DFT results

compound & symmetry & method & result \\
\hline
Sc2Pd3Au4 & C2/m & r2SCAN & shortest Sc–Pd distance 2.79 angstrom; shortest Pd–Au distance 2.84 angstrom; closest Au–Au contact distance 2.85 angstrom \\
Rb4Ru2OCl10 & I4/mmm & r²SCAN+rVV10 & shortest Ru–O distance 1.79 angstrom; shortest Ru–Cl distance 2.33 angstrom; shortest Rb–Cl distance 3.23 angstrom \\